Calculated properties

We ran r²SCAN on TaNb2Ni2Al7 (Cm) (+2% (100) biaxial strain, out-of-plane dimension fixed) and found that its average nearest-neighbor distance ⟨d_NN⟩ is 2.663 Å, its shortest Al–neighbor distance in the first coordination shell is 2.596 Å and its maximum first-shell Al–neighbour separation r_max is 3.060 Å.